Computed values

Q: What does r2SCAN give for Na7S2Cl3 (P3m1)?
A: The electronic dielectric constant is 2.61.